r²SCAN run on Y₅Si₃H (space group P6₃/mcm, no. 193) finished: energy above the convex hull = 6 meV/atom, cohesive energy Ec = 4.90 eV atom⁻¹, total DOS at the Fermi energy = 0.47 per eV per atom, γ_bare = 9.99 mJ/(mol K²), crystal density = 4.52 g/cc
r²SCAN run on Sc₄SnC₂Te (space group P6̄m2, no. 187) finished: energy above the convex hull = 35 meV/atom, cohesive energy Ec = 5.49 eV atom⁻¹, total DOS at the Fermi energy = 0.42 per eV per atom, γ_bare = 8.00 mJ/(mol K²), crystal density = 5.12 g/cc, E_form (SOC) = -0.883 eV atom⁻¹
r²SCAN run on Ba2Ca3Pt2 (space group C2/m) finished: energy above the convex hull = 74 meV/atom, cohesive energy Ec = 3.73 eV atom⁻¹, total DOS at the Fermi energy = 0.52 per eV per atom, γ_bare = 8.61 mJ/(mol K²), crystal density = 5.45 g/cc, E_form (SOC) = -0.598 eV atom⁻¹
r²SCAN+rVV10 run on amorphous hafnium niobium yttrium silicon oxide (Nb/(Hf+Nb+Y+Si) = 0.29, Y/(Hf+Nb+Y+Si) = 0.29, Si/(Hf+Nb+Y+Si) = 0.06) (remark: a learned potential made the glass) finished: S_vib(300 K) = 2.36 k_B per atom, ZPE = 69.7 meV/atom
r²SCAN run on La₃ScO₆ (space group R3̄, no. 148) finished: vibrational entropy at 50 K = 16 J/(mol K), vibrational entropy at 100 K = 60 J/(mol K), vibrational entropy at 200 K = 156 J/(mol K), vibrational entropy at 298 K = 234 J/(mol K), vibrational entropy at 600 K = 393 J/(mol K), vibrational entropy at 1000 K = 517 J/(mol K)
r²SCAN run on MgZrGa (space group I4/mmm, no. 139) finished: energy above the convex hull = 54 meV/atom, cohesive energy Ec = 3.84 eV atom⁻¹, total DOS at the Fermi energy = 0.36 per eV per atom, γ_bare = 2.55 mJ/(mol K²), crystal density = 5.26 g/cc
r²SCAN+rVV10 run on Ag₂HgSnTe₂Se₂ (space group C2, no. 5) finished: heat capacity Cv at 50 K = 106.4 J/(mol K), heat capacity Cv at 100 K = 160.0 J/(mol K), heat capacity Cv at 200 K = 188.0 J/(mol K), heat capacity Cv at 298 K = 194.4 J/(mol K), heat capacity Cv at 600 K = 198.4 J/(mol K), heat capacity Cv at 1000 K = 199.2 J/(mol K)
r²SCAN+U run on LiNi₂P₃O₁₀ (space group P2₁/m, no. 11) finished: vibrational entropy at 50 K = 10 J/(mol K), vibrational entropy at 100 K = 50 J/(mol K), vibrational entropy at 200 K = 150 J/(mol K), vibrational entropy at 298 K = 240 J/(mol K), vibrational entropy at 600 K = 453 J/(mol K), vibrational entropy at 1000 K = 638 J/(mol K)
PBEsol+DMFT run on Hf₅TaVC₃ (space group P3m1, no. 156) finished: γ = 38.04 mJ/(mol K²)
r²SCAN run on Hf₂O (space group P3̄m1, no. 164) finished: entropy at 298.15 K = 90.45 J/(mol K)
r²SCAN, harmonic, at constant volume run on Pb3GeO8 (space group Immm) finished: harmonic heat capacity CV at 298 K (r2SCAN) = 236 J/(mol K)
r²SCAN run on ScMgPdAg (space group F-43m) finished: energy above the convex hull = 27 meV/atom, cohesive energy Ec = 3.71 eV atom⁻¹, total DOS at the Fermi energy = 0.61 per eV per atom, γ_bare = 5.72 mJ/(mol K²), crystal density = 6.60 g/cc